hexagonal K₂S₂ (P-62m, #189)
functional: r²SCAN and r²SCAN+rVV10
optical dielectric constant: 3.00
phonon contribution to the static permittivity: 2.19
refr. index: 1.73
birefringence δ: 0.225
reflectance in the transparent region below the gap: 0.072
clamped-ion polarisability: 11.4 Å³ per formula unit

rhombohedral Rb₃(CO₃)F (R-3c, #167)
functional: HSE06 hybrid DFT
optical dielectric constant: 2.23
refr. index: 1.49
birefringence δ: 0.076
reflectance in the transparent region below the gap: 0.039
clamped-ion polarisability: 10.4 Å³ per formula unit

tetragonal BaTe₃ (P-42₁m, #113)
functional: HSE06 hybrid DFT
optical dielectric constant: 10.4
refr. index: 3.23
birefringence δ: 0.248
reflectance in the transparent region below the gap: 0.278
clamped-ion polarisability: 25.4 Å³ per formula unit

monoclinic BaBi₂B₄O₁₀ (P2₁/c, #14)
functional: HSE06 hybrid DFT
optical dielectric constant: 3.71
refr. index: 1.93
birefringence δ: 0.056
reflectance in the transparent region below the gap: 0.100
clamped-ion polarisability: 22.4 Å³ per formula unit

SrLaMgNbO6 (I-4)
functional: HSE06 hybrid DFT
optical dielectric constant: 4.16
refr. index: 2.04
birefringence δ: 0.040
reflectance in the transparent region below the gap: 0.117
clamped-ion polarisability: 15.4 Å³ per formula unit

trigonal BaZn₂F₆ (P-31m, #162)
functional: HSE06 hybrid DFT
optical dielectric constant: 2.14
refr. index: 1.46
birefringence δ: 0.006
reflectance in the transparent region below the gap: 0.035
clamped-ion polarisability: 9.12 Å³ per formula unit

YAlTeO6 (P-31c)
functional: HSE06 hybrid DFT
optical dielectric constant: 3.36
refr. index: 1.83
birefringence δ: 0.055
reflectance in the transparent region below the gap: 0.087
clamped-ion polarisability: 11.2 Å³ per formula unit